Calculated properties

At the r2SCAN level, calcium acid pyrophosphate (CaH2P2O7) (C2/c) (absolute temperature 600 K) shows a cubic anharmonicity of the forces at classical thermal amplitudes as a percentage of the harmonic term of 19. At the r2SCAN level, alpha-gallium phosphate (P3121) (absolute temperature 600 K) shows a cubic anharmonicity of the forces at classical thermal amplitudes as a percentage of the harmonic term of 19. According to r2SCAN, ZrPtSn (F-43m) (absolute temperature 300 K) has a cubic anharmonicity of the forces at classical thermal amplitudes as a percentage of the harmonic term of 13, a percentage contribution of four-phonon processes to the scattering of heat-carrying phonons of 5 and a wave-like tunneling share of κL in percent of 0.00. According to r2SCAN, calcium oxide (CaO) (P63/mmc) (absolute temperature 600 K) has a cubic anharmonicity of the forces at classical thermal amplitudes as a percentage of the harmonic term of 20, a percentage contribution of four-phonon processes to the scattering of heat-carrying phonons of 17 and a wave-like tunneling share of κL in percent of 14. At the r2SCAN level, tongbaite (chrome carbide) (absolute temperature 300 K) shows a cubic anharmonicity of the forces at classical thermal amplitudes as a percentage of the harmonic term of 14, a percentage contribution of four-phonon processes to the scattering of heat-carrying phonons of 2 and a wave-like tunneling share of κL in percent of 3. According to r2SCAN, DyMoO4F (P21/c) (at 600 K) has a cubic anharmonicity of the forces at classical thermal amplitudes as a percentage of the harmonic term of 20, a percentage contribution of four-phonon processes to the scattering of heat-carrying phonons of 29 and a wave-like tunneling share of κL in percent of 34. According to r2SCAN, Ca2HfSnN4 (P2/m) (at 600 K) has a cubic anharmonicity of the forces at classical thermal amplitudes as a percentage of the harmonic term of 18, a percentage contribution of four-phonon processes to the scattering of heat-carrying phonons of 15 and a wave-like tunneling share of κL in percent of 12. According to r2SCAN, Nd2MoO4(SeO3)2 (P-1) (absolute temperature 300 K) has a cubic anharmonicity of the forces at classical thermal amplitudes as a percentage of the harmonic term of 15, a percentage contribution of four-phonon processes to the scattering of heat-carrying phonons of 9 and a wave-like tunneling share of κL in percent of 12. According to r2SCAN, SrMn2P2 (I4/mmm) (absolute temperature 600 K) has a cubic anharmonicity of the forces at classical thermal amplitudes as a percentage of the harmonic term of 28, a percentage contribution of four-phonon processes to the scattering of heat-carrying phonons of 23 and a wave-like tunneling share of κL in percent of 6. At the r²SCAN+rVV10 level, ZnIn2Se4 (I-4) (at 300 K) shows a cubic anharmonicity of the forces at classical thermal amplitudes as a percentage of the harmonic term of 19, a percentage contribution of four-phonon processes to the scattering of heat-carrying phonons of 10 and a wave-like tunneling share of κL in percent of 1. According to r²SCAN+rVV10, Ba5SrTe6 (C2/m) (absolute temperature 300 K) has a cubic anharmonicity of the forces at classical thermal amplitudes as a percentage of the harmonic term of 21 and a percentage contribution of four-phonon processes to the scattering of heat-carrying phonons of 15. At the r2SCAN level, YSc5N6 (C2/m) (absolute temperature 600 K) shows a cubic anharmonicity of the forces at classical thermal amplitudes as a percentage of the harmonic term of 15 and a percentage contribution of four-phonon processes to the scattering of heat-carrying phonons of 10. At the r2SCAN level, shimazakiite-4O (calcium pyroborate) (absolute temperature 600 K) shows a cubic anharmonicity of the forces at classical thermal amplitudes as a percentage of the harmonic term of 19, a percentage contribution of four-phonon processes to the scattering of heat-carrying phonons of 22 and a wave-like tunneling share of κL in percent of 37. At the r2SCAN level, Na5Gd4Si4O16F (I-4) (absolute temperature 300 K) shows a cubic anharmonicity of the forces at classical thermal amplitudes as a percentage of the harmonic term of 15, a percentage contribution of four-phonon processes to the scattering of heat-carrying phonons of 22 and a wave-like tunneling share of κL in percent of 38. According to r2SCAN, CaPdF4 (I4/mcm) (absolute temperature 600 K) has a cubic anharmonicity of the forces at classical thermal amplitudes as a percentage of the harmonic term of 28, a percentage contribution of four-phonon processes to the scattering of heat-carrying phonons of 11 and a wave-like tunneling share of κL in percent of 17. According to r²SCAN+U, barium nickel vanadate (BaNi2V2O8) (R-3) (absolute temperature 300 K) has a cubic anharmonicity of the forces at classical thermal amplitudes as a percentage of the harmonic term of 16, a percentage contribution of four-phonon processes to the scattering of heat-carrying phonons of 9 and a wave-like tunneling share of κL in percent of 10. At the r2SCAN level, magnesium cyanamide (MgCN2) (P63/mmc) (absolute temperature 300 K) shows a cubic anharmonicity of the forces at classical thermal amplitudes as a percentage of the harmonic term of 15. At the r²SCAN+U level, MnGa4O8 (C2/m) (absolute temperature 600 K) shows a cubic anharmonicity of the forces at classical thermal amplitudes as a percentage of the harmonic term of 20, a percentage contribution of four-phonon processes to the scattering of heat-carrying phonons of 10 and a wave-like tunneling share of κL in percent of 7. At the r2SCAN level, Cu2InAlS4 (I-42m) (absolute temperature 600 K) shows a cubic anharmonicity of the forces at classical thermal amplitudes as a percentage of the harmonic term of 29, a percentage contribution of four-phonon processes to the scattering of heat-carrying phonons of 26 and a wave-like tunneling share of κL in percent of 6. At the r2SCAN level, La2Pd2O7 (Fd-3m) (absolute temperature 600 K) shows a cubic anharmonicity of the forces at classical thermal amplitudes as a percentage of the harmonic term of 19, a percentage contribution of four-phonon processes to the scattering of heat-carrying phonons of 17 and a wave-like tunneling share of κL in percent of 14. According to r2SCAN, CaYbH2Cl2 (P4mm) (absolute temperature 300 K) has a cubic anharmonicity of the forces at classical thermal amplitudes as a percentage of the harmonic term of 19, a percentage contribution of four-phonon processes to the scattering of heat-carrying phonons of 10 and a wave-like tunneling share of κL in percent of 4. According to r²SCAN+U, MnGaNbO6 (P42nm) (absolute temperature 600 K) has a cubic anharmonicity of the forces at classical thermal amplitudes as a percentage of the harmonic term of 19, a percentage contribution of four-phonon processes to the scattering of heat-carrying phonons of 11 and a wave-like tunneling share of κL in percent of 22. According to r2SCAN, Dy3WO6(BO3) (P63) (absolute temperature 300 K) has a cubic anharmonicity of the forces at classical thermal amplitudes as a percentage of the harmonic term of 14, a percentage contribution of four-phonon processes to the scattering of heat-carrying phonons of 6 and a wave-like tunneling share of κL in percent of 16. At the r2SCAN level, zirconium nitride fluoride (ZrNF) (P21/c) (absolute temperature 300 K) shows a cubic anharmonicity of the forces at classical thermal amplitudes as a percentage of the harmonic term of 12, a percentage contribution of four-phonon processes to the scattering of heat-carrying phonons of 7 and a wave-like tunneling share of κL in percent of 7. According to r2SCAN, Na5Y4Si4O16F (I-4) (absolute temperature 300 K) has a cubic anharmonicity of the forces at classical thermal amplitudes as a percentage of the harmonic term of 14 and a wave-like tunneling share of κL in percent of 38. At the r²SCAN+U+rVV10 level, V2Te2O7F2 (P-1) (at 300 K) shows a cubic anharmonicity of the forces at classical thermal amplitudes as a percentage of the harmonic term of 15. According to r2SCAN, Sr3YRhO6 (R-3c) (absolute temperature 600 K) has a cubic anharmonicity of the forces at classical thermal amplitudes as a percentage of the harmonic term of 20, a percentage contribution of four-phonon processes to the scattering of heat-carrying phonons of 10 and a wave-like tunneling share of κL in percent of 20. At the r2SCAN level, LiLuW2O8 (P2/c) (absolute temperature 300 K) shows a cubic anharmonicity of the forces at classical thermal amplitudes as a percentage of the harmonic term of 15, a percentage contribution of four-phonon processes to the scattering of heat-carrying phonons of 6 and a wave-like tunneling share of κL in percent of 16. At the r²SCAN+rVV10 level, Sr4PbI4 (C2/m) (at 300 K) shows a cubic anharmonicity of the forces at classical thermal amplitudes as a percentage of the harmonic term of 25, a percentage contribution of four-phonon processes to the scattering of heat-carrying phonons of 11 and a wave-like tunneling share of κL in percent of 9. According to r2SCAN, PrPS4 (I41/acd) (absolute temperature 600 K) has a cubic anharmonicity of the forces at classical thermal amplitudes as a percentage of the harmonic term of 23, a percentage contribution of four-phonon processes to the scattering of heat-carrying phonons of 12 and a wave-like tunneling share of κL in percent of 22. According to r2SCAN, Gd2SnS5 (Pbam) (at 300 K) has a cubic anharmonicity of the forces at classical thermal amplitudes as a percentage of the harmonic term of 17, a percentage contribution of four-phonon processes to the scattering of heat-carrying phonons of 5 and a wave-like tunneling share of κL in percent of 6. At the r2SCAN level, LiCaAs (Pnma) (absolute temperature 300 K) shows a cubic anharmonicity of the forces at classical thermal amplitudes as a percentage of the harmonic term of 17, a percentage contribution of four-phonon processes to the scattering of heat-carrying phonons of 10 and a wave-like tunneling share of κL in percent of 3.